First-principles data

| compound | space group | method | result |
|---|---|---|---|
| trigonal FrK2H3 | P-3m1, #164 | MS1 | unit cell volume (6 atoms) 161.5 Å³; volume per atom 26.91 Å³ |
| NbVGe2Sb2 | P4mm | DFT-PBEsol | unit cell volume (6 atoms) 106.7 Å³; volume per atom 17.79 Å³ |
| monoclinic molybdenum diarsenide (MoAs2) | C2/m, #12 | DFT-r2SCAN | unit cell volume (12 atoms) 203.5 Å³ |
| CaPtCu4 | P-6m2 | DFT-r2SCAN | unit cell volume (Z = 1) 92.16 Å³ |
| trigonal SnSi3 | P-3m1, #164 | PET-OMAD-S (machine-learned potential) | unit cell volume 186.0 Å³; number of formula units Z 2; volume per atom 23.25 Å³ |
| monoclinic Pb3SSe2 | C2/m, #12 | PET-OMat-S (machine-learned potential) | unit cell volume (Z = 4) 696.5 Å³; volume per atom 29.02 Å³ |
| PbHg2S2Se | P3m1 | PET-MAD-S 1.6 (machine-learned potential) | unit cell volume (6 atoms) 181.8 Å³; volume per atom 30.30 Å³ |
| β1-trinickel silicide | - | vdW-DF3-opt2 | unit cell volume 42.40 Å³; number of atoms in the cell 4 |
| rhombohedral Pt2AgIn4 | R-3m, #166 | DFT-r2SCAN | unit cell volume (hexagonal axes) 463.5 Å³; number of atoms in the cell 21 |
| monoclinic AgAuS3 | P2_1/c, #14 | DFT-r2SCAN | unit cell volume 451.6 Å³; number of formula units Z 4; volume per atom 22.58 Å³ |
| tetragonal La2ScInO | P4/mmm, #123 | DFT-HSE06 | unit cell volume 119.4 Å³; number of formula units Z 1 |
| monoclinic Sr2GeNAs | P2_1/m, #11 | DFT-r2SCAN | unit cell volume 236.6 Å³; number of atoms in the cell 10 |
| orthorhombic HgZn4S3Se2 | Imm2, #44 | vdW-DF-cx | unit cell volume 448.0 Å³; number of formula units Z 2 |
| MgNi3S4 | P-43m | DFT-r2SCAN | unit cell volume 137.2 Å³; number of atoms in the cell 8 |
| triclinic Ag5In2 | P-1, #2 | DFT-PBEsol | unit cell volume (7 atoms) 126.3 Å³; volume per atom 18.04 Å³ |
| orthorhombic Al2NP | Pmc2_1, #26 | r2SCAN+D3(BJ)-ATM | unit cell volume 117.0 Å³; number of atoms in the cell 8 |
| monoclinic Pd4Cu3In2 | C2/m, #12 | DFT-PBEsol | unit cell volume 263.5 Å³; number of formula units Z 2 |
| Cu2CdGeTeSSe2 | Cm | DFT-r2SCAN | unit cell volume (Z = 2) 376.0 Å³ |
| rhombohedral In6Al7 | R-3m, #166 | DFT-r2SCAN | unit cell volume (hexagonal axes) 814.3 Å³; number of formula units Z 3; volume per atom 20.88 Å³ |
| FrMgI3 | P63/mmc | DFT-r2SCAN | unit cell volume 427.8 Å³; number of atoms in the cell 10 |
| Y4Zr3O12 | P-1 | DFT-HSE06 | unit cell volume 250.0 Å³; number of atoms in the cell 19 |
| monoclinic Ca2ScSbO6 | P2_1/c, #14 | MACE-MPA-0+D3(BJ) (machine-learned potential) | unit cell volume 245.1 Å³; number of formula units Z 2 |
| rhombohedral Zn3GaAlO6 | R3m, #160 | DFT-HSE06 | unit cell volume (hexagonal axes) 358.2 Å³; number of atoms in the cell 33; volume per atom 10.85 Å³ |
| monoclinic Sc2InAl2N5 | C2/m, #12 | PET-OMAD-S (machine-learned potential) | unit cell volume 206.1 Å³; number of atoms in the cell 20 |